When NiPdZn10 (space group Imm2) (+2.25% uniaxial strain along [010]) is calculated with PBEsol+DMFT, the electronic heat capacity coefficient γ is 8.64 mJ/(mol K²).
When the (100) facet of MoV₁₀ (space group C2/m) (10.6-Å-thick slab) is calculated with PBEsol+DMFT, the electronic heat capacity coefficient γ is 54.33 mJ/(mol K²).
When Hf2Nb2CN3 (space group P4/mmm) is calculated with PBEsol+DMFT, the electronic heat capacity coefficient γ is 8.528 mJ/(mol K²).
We ran PBEsol+DMFT on HfNi₂P₂ (space group I4/mmm) and found that its electronic heat capacity coefficient γ is 3.480 mJ/(mol K²).
When Zr6RuRh (space group I4/mmm) is calculated with PBEsol+DMFT, the electronic heat capacity coefficient γ is 19.296 mJ/(mol K²).
We ran PBEsol+DMFT on Al₂Co₃Cu (space group P3m1) (under an applied pressure of 3 GPa) and found that its electronic heat capacity coefficient γ is 41.736 mJ/(mol K²).
We ran PBEsol+DMFT on SrCuS2 (space group Cmcm) and found that its electronic heat capacity coefficient γ is 1.268 mJ/(mol K²).
We ran PBEsol+DMFT on NiSn (space group P6₃/mmc) and found that its electronic heat capacity coefficient γ is 3.108 mJ/(mol K²).
We ran PBEsol+DMFT on ordered Zr₀.₅Ti₀.₅Se₁.₅Te₀.₅ (space group Cm) (under an applied pressure of 1.5 GPa) and found that its electronic heat capacity coefficient γ is 1.302 mJ/(mol K²).
We ran PBEsol+DMFT on AlNi₃Pd₃Pt (space group C2/c) and found that its electronic heat capacity coefficient γ is 64.456 mJ/(mol K²).
We ran PBEsol+DMFT on BaCu₂Ni (space group R-3m) and found that its electronic heat capacity coefficient γ is 6.788 mJ/(mol K²).
We ran PBEsol+DMFT on Cr (space group Pm-3n) and found that its electronic heat capacity coefficient γ is 1.525 mJ/(mol K²). Experiment gives Cr (bcc, Im-3m) a Sommerfeld coefficient of 1.4 mJ/(mol K²).
When AgCo₄Nb₃ (space group P3m1) is calculated with PBEsol+DMFT, the electronic heat capacity coefficient γ is 74.440 mJ/(mol K²).
When Bi₆O₁₂Ru (space group R-3) is calculated with PBEsol+DMFT, the electronic heat capacity coefficient γ is 44.74 mJ/(mol K²).
We ran PBEsol+DMFT on TiPt5 (space group Cmmm) and found that its electronic heat capacity coefficient γ is 11.838 mJ/(mol K²).
When FeGa₂Ti₂ (space group P4/mbm) (+3% biaxial strain in (001), no Poisson relaxation) is calculated with PBEsol+DMFT, the electronic heat capacity coefficient γ is 23.925 mJ/(mol K²).